Calculated properties

| Formula | Symmetry | Method | Holes' deformation potential [eV] |
|---|---|---|---|
| CaBi4O9 | P2/c | strained cells' levels (r²SCAN, without spin-orbit coupling) | 2.0 |